We ran r²SCAN shifted to the HSE06 gap with spin–orbit coupling on Ba4Bi2O (P21/m) and found that its long-wavelength limit of the optical refractive index n_∞ is 3.18, its high-frequency relative permittivity is 10.1, its refractive index at 589 nm is 3.33, its long-wavelength refractive-index anisotropy is 0.130, its birefringence at 589 nm is 0.113 and its threshold energy for direct absorption of 1 per micrometer is 0.86 eV. When ClInS (P21/c, No. 14) is calculated with r²SCAN+rVV10 shifted to the HSE06 gap, the long-wavelength limit of the optical refractive index n_∞ is 2.17, the high-frequency relative permittivity is 4.70, the refractive index at 589 nm is 2.25, the long-wavelength refractive-index anisotropy is 0.115, the birefringence at 589 nm is 0.125 and the Abbe's number is 20. We ran r²SCAN+rVV10 shifted to the HSE06 gap on LiPbVO4 (P21/m) and found that its long-wavelength limit of the optical refractive index n_∞ is 2.12, its high-frequency relative permittivity is 4.49, its refractive index at 589 nm is 2.19, its long-wavelength refractive-index anisotropy is 0.067, its birefringence at 589 nm is 0.079 and its Abbe's number is 21. When gallium plutonium fluoride (GaPuF6) (R-3m, No. 166) is calculated with r²SCAN shifted to the HSE06 gap, the long-wavelength limit of the optical refractive index n_∞ is 1.41, the high-frequency relative permittivity is 1.98, the refractive index at 589 nm is 1.41, the long-wavelength refractive-index anisotropy is 0.010, the birefringence at 589 nm is 0.011 and the Abbe's number is 72.